Sr3PtGa3Ge2 (space group P-62m, No. 189) by r2SCAN meta-GGA => L* 80, CIELAB a* -1, yellowness (b*) 7, CIELAB chroma C* 7
AgInGa (space group F-43m, No. 216) by r2SCAN meta-GGA => L* 93, CIELAB a* 0.00, yellowness (b*) -1, CIELAB chroma C* 1
FePt5 (space group P-62m) by r2SCAN meta-GGA => L* 85, CIELAB a* 2, yellowness (b*) 4, CIELAB chroma C* 5
Ti5Ni2Ge (space group I4/mcm, No. 140) by r2SCAN meta-GGA => L* 76, CIELAB a* 3, yellowness (b*) -3, CIELAB chroma C* 4